Within r²SCAN, Sc2Ni12P7 [P-6] is found to have a volume of the unit cell (Z = 1) of 246.3 Å³. F6 Rb2 Se1 [Fm-3m, #225] was studied in LDA, where its unit cell volume equals 546.7 Å³ and its number of atoms in the cell equals 36. C2 Si1 Zr1 [P3m1, #156] was studied in PBEsol, where its conventional cell volume (4 atoms) equals 52.66 Å³. Within r²SCAN, In1 N5 Ti4 [R-3m, #166] is found to have a unit-cell volume (hexagonal axes, Z = 3) of 329.1 Å³. Within BEEF-vdW, In2 Sc3 Te6 Tl1 [C2/m, #12] is found to have a conventional cell volume of 783.2 Å³, a number of atoms in the cell of 24 and a volume per atom of 32.63 Å³. Within r2SCAN+rVV10, Bi1 La1 O2 [P-1, #2] is found to have a volume of the conventional unit cell (Z = 6) of 509.5 Å³ and a volume per atom of 21.23 Å³. Fe3 Ru1 Si4 [R3, #146] was studied in LDA, where its unit cell volume (hexagonal axes) equals 267.2 Å³ and its number of formula units Z equals 3. indium(III) oxide (In2O3) [P63/mmc, #194] was studied in PET-MAD-S 1.6 (machine-learned potential), where its conventional cell volume equals 134.2 Å³, its number of formula units Z equals 2 and its volume per atom equals 13.42 Å³. Within r²SCAN, Cr3 Ta4 [P6/mmm, #191] is found to have a unit cell volume of 107.4 Å³ and a number of atoms in the cell of 7. Within SevenNet-0 (machine-learned potential), Mg1 Sc2 Se6 Si1 [R-3, #148] is found to have a unit cell volume (hexagonal axes) of 691.2 Å³ and a number of atoms in the cell of 30. Hf1 N2 Zr1 [P4/mmm, #123] was studied in MACE-MPA-0 (machine-learned potential), where its unit cell volume equals 47.76 Å³ and its number of formula units Z equals 1. Within r2SCAN+rVV10, Au1 Cs1 Se3 [C2/c, #15] is found to have a unit-cell volume of 621.0 Å³ and a number of atoms in the cell of 20. Ag2Zn2In2TeSe5 [P1] was studied in HSE06, where its unit-cell volume equals 329.2 Å³ and its number of formula units Z equals 1. Within r²SCAN, Cd2 Pt1 Sr1 [Cmcm, #63] is found to have a unit cell volume (Z = 4) of 384.2 Å³ and a volume per atom of 24.01 Å³. Within r²SCAN, C5 Mo1 W4 [Amm2, #38] is found to have a cell volume V of 208.0 Å³ and a number of formula units Z of 2. ErIrH6 [R-3m] was studied in r²SCAN, where its volume of the unit cell (hexagonal axes) equals 194.6 Å³ and its number of atoms in the cell equals 24. Within r2SCAN+rVV10, Ge4 S1 Se3 [Cc, #9] is found to have a unit cell volume of 733.3 Å³ and a number of formula units Z of 4. Within r2SCAN+U, Ca4Zn3FeSi8O24 [P1] is found to have a volume of the conventional unit cell (40 atoms) of 446.0 Å³ and a volume per atom of 11.15 Å³. Se4 Sn2 Te2 V1 [C2/m, #12] was studied in rVV10 (remark: not the ground state), where its unit cell volume (18 atoms) equals 490.6 Å³. Ga1 S3 Sc1 [P-3m1, #164] was studied in r2SCAN+rVV10, where its cell volume (10 atoms) equals 216.5 Å³ and its volume per atom equals 21.65 Å³. Within SevenNet-0 (machine-learned potential), Cu1 Hf4 Ni1 [P4/mmm, #123] is found to have a volume of the conventional unit cell of 111.2 Å³ and a number of formula units Z of 1. Within MACE-MPA-0 (machine-learned potential), Ir3 Rh1 V6 [Amm2, #38] is found to have a unit cell volume (Z = 2) of 270.5 Å³ and a volume per atom of 13.53 Å³. Within r²SCAN, Sr4 Te3 [R-3m, #166] is found to have a unit cell volume (hexagonal axes) of 870.9 Å³ and a number of formula units Z of 3. Ir1 Pb1 [Cmcm, #63] was studied in HSE06, where its unit-cell volume (Z = 4) equals 165.4 Å³. Within r2SCAN+rVV10, Au5 Be1 Sb3 V1 [Fmmm, #69] is found to have a unit cell volume (Z = 16) of 3104 Å³. Within SevenNet-0 (machine-learned potential), PtNiGe2 [Pmn21] is found to have a cell volume of 122.6 Å³, a number of formula units Z of 2 and a volume per atom of 15.33 Å³. RuAl [Pm] was studied in r2SCAN+SOC, where its conventional cell volume (Z = 4) equals 109.4 Å³. Within mBEEF, O6 Sn1 Sr2 Ti1 [Fm-3m, #225] is found to have a volume of the conventional unit cell of 511.1 Å³ and a number of formula units Z of 4. Within r²SCAN, face-centered cubic hafnium is found to have a unit cell volume of 89.62 Å³, a number of atoms in the cell of 4 and a volume per atom of 22.41 Å³. MgBeSi [P63/mmc] was studied in r²SCAN, where its conventional cell volume (Z = 2) equals 92.94 Å³ and its volume per atom equals 15.49 Å³. Hg2 Pb2 S5 Zn1 [I-4m2, #119] was studied in r²SCAN, where its volume of the conventional unit cell equals 555.2 Å³, its number of formula units Z equals 2 and its volume per atom equals 27.76 Å³. Pt5HgP [P4/mmm] was studied in r²SCAN, where its volume of the unit cell (7 atoms) equals 111.4 Å³.